DFT results

Compound; Symmetry; System; Functional; Remark; Result
chalcopyrite MgSnP₂; -; C_P, in the growth that favours it most; r2SCAN with HSE06 band edges; further charges may be stable; formation energy with the Fermi level at midgap 2.75 eV
LiAgCaCl4; Imma; -; r2SCAN; -; "distance to the convex hull 18 meV/atom; cohesive energy (E_coh) 3.61 eV per atom; mass per unit volume 2.92 g/cc"